We ran r2SCAN on monoclinic AgCa2Br5 (space group C2/c) and found that its mean distance d_avg of the 8 nearest atoms from the Ca site is 3.129 Å.